{"formula": "tetragonal AuCu₂InSn₂", "sg": "No. 115", "xc": "r2SCAN", "unit cell volume [Å³]": 120.4, "number of atoms in the cell": 6, "volume per atom [Å³]": 20.07}
{"formula": "monoclinic MgNd₂O₁₂Ti₄", "sg": "No. 6", "xc": "r2SCAN", "volume of the unit cell (Z = 1) [Å³]": 227.0}
{"formula": "tetragonal ordered PbS₀.₅Se₀.₅", "sg": "No. 123", "xc": "r2SCAN", "unit cell volume (4 atoms) [Å³]": 112.4, "volume per atom [Å³]": 28.10}
{"formula": "tetragonal AgBr₄Cu₂", "sg": "No. 82", "xc": "PET-OMat-S (machine-learned potential)", "unit cell volume [Å³]": 391.4, "number of atoms in the cell": 14}
{"formula": "orthorhombic CTiZr", "sg": "No. 74", "xc": "r2SCAN", "cell volume V (24 atoms) [Å³]": 369.8}
{"formula": "rhombohedral Ba₂Ge₃H₃In₃Sr", "sg": "No. 146", "xc": "r2SCAN", "cell volume V (hexagonal axes) [Å³]": 837.7, "number of atoms in the cell": 36}
{"formula": "cubic AgLi₄Na₃Se₄", "sg": "No. 215", "xc": "PET-OMat-S (machine-learned potential)", "unit-cell volume (12 atoms) [Å³]": 265.6}
{"formula": "MgSn5O6", "sg": "P4mm", "xc": "rev-vdW-DF2", "volume of the conventional unit cell [Å³]": 215.1, "number of formula units Z": 1, "volume per atom [Å³]": 17.93}
{"formula": "AgLiIn2Te4", "sg": "C2", "xc": "PBEsol", "unit cell volume (Z = 2) [Å³]": 520.5}
{"formula": "MnLaYO4", "sg": "I4mm", "xc": "PBE", "unit cell volume (Z = 2) [Å³]": 183.4}
{"formula": "ScGa2AlN4", "sg": "P3m1", "xc": "r2SCAN", "volume of the unit cell [Å³]": 95.00, "number of formula units Z": 1}
{"formula": "Pt4GeSi3", "sg": "R3m", "xc": "PBE", "volume of the unit cell (hexagonal axes) [Å³]": 372.9, "number of formula units Z": 3}